DFT results

## NbFe4Ga (F-43m)
r²SCAN results
volume scaling exponent of the magnetic moment: 1.37
bulk modulus of elasticity: 156 GPa

## LaZnAsN (P63mc)
r²SCAN results
total magnetic moment per atom: 0.09 Bohr magnetons per atom

## Mn2WGe (I4/mmm)
r²SCAN results
unscreened plasma frequency: 3.26 eV
r.m.s. Fermi speed: 3.61 ×10⁵ m/s
product of resistivity and mean free path: 17.3 ×10⁻¹⁶ Ω m²
ωp,min: 3.15 eV
highest plasma frequency ωp in any direction: 3.48 eV
product of bulk resistivity and mean free path (ρ0λ) along the optimal axis: 15.1 ×10⁻¹⁶ Ω m²

## SrZn2(AsO4)2 (P21/c), F incorporated on the O sublattice (F(O)), 4e site, x = 0.42, y = 0.21, z = 0.57, in the growth limit that most favours the defect
r2SCAN with HSE06 band edges results
formation energy at the VBM for charge state +1: -1.57 eV
formation energy at the VBM for charge state 0: 1.99 eV
formation energy at the VBM for charge state -1: 4.95 eV

## Fe4RuRh15 (P4/mmm), 99Ru Mössbauer spectrum
r²SCAN results
Ru isomer shift relative to Ru metal: -0.08 mm/s
Ru Mössbauer quadrupole coupling constant e²qQ: -0.04 mm/s

## C13H14FNO7S (P21)
r2SCAN+rVV10 results
E(VB) − E(VB−1): 0.00 eV

## TaMnRh6 (P4/mmm)
r²SCAN results
formation energy per atom: -0.43 eV per atom

## LiNbO2 (P63/mmc), ε_biax = +2% in the (10-10) plane
LDA results
strain energy per atom: 8.074 meV atom⁻¹
mean biaxial stress (tension positive): 7.034 GPa

## TlCeF6 (Fm-3m)
HSE06 results
theoretical energy band gap: 1.10 eV

## PrAgSn (P63mc)
HSE06 results
undoped electrical conductivity over relaxation time at 300 K: 55 ×10¹⁸ per Ω m s
undoped electrical conductivity over relaxation time at 600 K: 56 ×10¹⁸ per Ω m s
undoped electrical conductivity over relaxation time at 900 K: 58 ×10¹⁸ per Ω m s

## GaN(0001)–Sc2Sb interface
r²SCAN results
γ_int: -0.91 J/m^2

## CaCu32Hg15O64 (I-4)
r2SCAN+U results
volume: 11.1 Å3/atom

## Na2BeGeS4 (I-4)
r²SCAN results
electron DOS effective mass: 2.8 m_e
effective conduction band density of states (300 K): 1.2e+20 cm^-3
CB1–CB2 separation: 1.31 eV
mh*: 0.82 m_e
hole DOS mass mdh: 0.81 m_e
Nv at 300 K: 1.8e+19 cm^-3

## La3Ni2Sn3 (Cmcm)
r²SCAN results
shear modulus of elasticity: 33.3 GPa
Young's modulus: 86.2 GPa
negative ratio of transverse to axial strain: 0.29
calculated density: 7.34 g/cm^3
bulk modulus of elasticity: 69.1 GPa
universal anisotropy: 0.35

## Mg2Al2S5 (P-3m1), temperature: 600 K
r2SCAN+rVV10 results
phonon thermal conductivity: 5.0 W m⁻¹ K⁻¹
isotopically pure lattice thermal conductivity: 5.0 W m⁻¹ K⁻¹
κL at 100 nm grain size: 3.9 W m⁻¹ K⁻¹
phononic thermal diffusivity: 2.5 mm²/s
volumetric heat capacity at constant volume: 2.01 MJ/(m³ K)
Cv-weighted anharmonic phonon linewidth as % of frequency: 3.0

## CaSb10O10S6 (C2/c), La incorporated on the Ca sublattice (La(Ca))
HSE06 results
remark: further charges may be stable; The perfect crystal gains by a distortion that a defect or a carrier set off in another calculation, so it is probably unstable at 0 K, and these numbers are for the undistorted form
(+/0) thermodynamic transition level above the valence band edge: 2.44 eV
(+/0) thermodynamic transition level below the conduction band edge: 0.07 eV